Computed values

According to GGA-PBE, TbAsO4 (I41/amd) has a volume of the conventional unit cell (24 atoms) of 327.8 Å³.
According to HSE06, MoZn$_{2}$Ga (P4/mmm) has a cell volume (Z = 1) of 57.72 Å³.
At the r²SCAN level, AlSc2N3 (C2/m) shows a unit cell volume (Z = 4) of 251.9 Å³.
At the r²SCAN level, Nb2VCr (P4/mmm) shows a volume of the conventional unit cell (4 atoms) of 60.79 Å³.
At the PET-OMAD-S+D3(BJ) (machine-learned potential) level, ScBiAs$_{2}$Se$_{4}$Te$_{2}$ (Cm) shows a volume of the unit cell of 489.9 Å³ and a number of atoms in the cell of 20.
According to r2SCAN+D3(BJ), Sb2Ga2SSe5 (Cm) has a unit cell volume (20 atoms) of 485.9 Å³.
According to SCAN, PtCu$_{2}$ (Fm$\bar{3}$m) has a unit cell volume (Z = 4) of 184.1 Å³.
According to SevenNet-0 (machine-learned potential), Ag$_{2}$GeS$_{3}$ (Cmc2$_{1}$) has a cell volume of 552.6 Å³ and a number of formula units Z of 4.